DFT results

MgAgInTe3 (Cm, No. 8) was studied in GGA-PBEsol, where its cell volume V (12 atoms) equals 398.1 Å³ and its volume per atom equals 33.17 Å³. Within r²SCAN, PtCu3 (C2/m, No. 12) is found to have a unit cell volume of 100.9 Å³ and a number of formula units Z of 2. Sc2HfB4O (R-3m) was studied in r²SCAN, where its cell volume (hexagonal axes, Z = 3) equals 245.5 Å³. Co7PtAs16O48 (C2/m, No. 12) was studied in r2SCAN+U, where its unit cell volume (144 atoms) equals 1450 Å³. Ga2AlBP4 (Cm, No. 8) was studied in DFT-LDA, where its unit cell volume equals 279.4 Å³ and its number of atoms in the cell equals 16. InB3N2As2 (Pmm2, No. 25) was studied in rev-vdW-DF2, where its unit-cell volume equals 116.9 Å³, its number of formula units Z equals 1 and its volume per atom equals 14.61 Å³. LiSrAuGe (P3m1, No. 156) was studied in GGA-PBE, where its unit cell volume (Z = 1) equals 97.36 Å³. AgHg2InSe4 (Cm, No. 8) was studied in r2SCAN+rVV10, where its conventional cell volume equals 450.4 Å³ and its number of atoms in the cell equals 16. Within r²SCAN, NaNd2Ir3O11 (Pn-3, No. 201) is found to have a unit cell volume of 823.5 Å³, a number of formula units Z of 4 and a volume per atom of 12.11 Å³. CdS (P4_2/mnm, No. 136) was studied in HSE, where its unit cell volume equals 214.8 Å³ and its number of formula units Z equals 4. CaPdTe (F-43m) was studied in PET-OMat-S (machine-learned potential), where its volume of the conventional unit cell (12 atoms) equals 299.9 Å³. Within r²SCAN, Mg4CdHgBe2Se8 (Pm, No. 6) is found to have a cell volume of 393.7 Å³ and a number of formula units Z of 1. SrCoN2 (Cmce, No. 64) was studied in PET-OMat-S (machine-learned potential), where its conventional cell volume (32 atoms) equals 452.0 Å³. HfPt5Au2 (I4/mmm, No. 139) was studied in r²SCAN, where its unit-cell volume (16 atoms) equals 260.8 Å³. Nb2VAu2 (I4/mmm) was studied in mBEEF, where its unit cell volume (10 atoms) equals 163.5 Å³ and its volume per atom equals 16.35 Å³. Pd4Te5Se3 (R3, No. 146) was studied in GGA-PBEsol, where its conventional cell volume (hexagonal axes) equals 791.9 Å³, its number of formula units Z equals 3 and its volume per atom equals 22.00 Å³. Within r²SCAN, K2Yb2Sb2F (I4/mmm, No. 139) is found to have a volume of the unit cell of 430.8 Å³ and a number of atoms in the cell of 14. Mg3Hf2Ta2S8 (Cm) was studied in r²SCAN, where its unit-cell volume equals 525.3 Å³, its number of atoms in the cell equals 30 and its volume per atom equals 17.51 Å³. Within SevenNet-l3i5 (machine-learned potential), MgSnAs2 (R3m, No. 160) is found to have a unit cell volume (hexagonal axes) of 342.6 Å³ and a number of formula units Z of 3. Within PET-OMat-S (machine-learned potential), ZrNiSi2 (Pmn2_1, No. 31) is found to have a volume of the conventional unit cell (Z = 2) of 115.9 Å³. Within r²SCAN, Sc2InO (P6_3/mmc, No. 194) is found to have a conventional cell volume (8 atoms) of 134.1 Å³. Within GGA-PBEsol, Li2SrTa2Te7 (I4/mmm, No. 139) is found to have a unit cell volume of 655.0 Å³ and a number of formula units Z of 2. YNi2Ge2 (Fmmm) was studied in r²SCAN, where its conventional cell volume (20 atoms) equals 318.1 Å³ and its volume per atom equals 15.91 Å³. Within r²SCAN, 2H-BaCoO3 (P63/mmc) is found to have a cell volume V of 130.3 Å³ and a number of formula units Z of 2. Within r2SCAN+D3(BJ)-ATM, K5AgO2Po (P4/mmm, No. 123) is found to have a unit-cell volume (9 atoms) of 269.2 Å³. Within DFT-LDA, ZnAl2Se4 (I-4, No. 82) is found to have a volume of the conventional unit cell of 318.8 Å³ and a number of atoms in the cell of 14. Cu2Mg3S4 (R-3m, No. 166) was studied in r²SCAN, where its cell volume V (hexagonal axes) equals 441.5 Å³, its number of formula units Z equals 3 and its volume per atom equals 16.35 Å³. Cd3Zn17O20 (Pm, No. 6) was studied in HSE, where its volume of the conventional unit cell (40 atoms) equals 500.4 Å³. Within r2SCAN+rVV10, KNa7(C2O4)4 (P1, No. 1) is found to have a unit cell volume of 377.3 Å³, a number of atoms in the cell of 32 and a volume per atom of 11.79 Å³. cubic Laves phase ScIr2 was studied in r²SCAN, where its unit cell volume (24 atoms) equals 399.6 Å³. Within GGA-PBEsol, SnSi2Ge3N8 (Pm, No. 6) is found to have a unit cell volume of 172.9 Å³ and a number of atoms in the cell of 14. Within r²SCAN, Rh4PbBiSb2 (Pm) is found to have a volume of the conventional unit cell of 157.7 Å³ and a number of atoms in the cell of 8.